Computed values

Bi₄S₉Sb₂ (C2/c) by r²SCAN+rVV10 => enthalpy of formation -0.33 eV/atom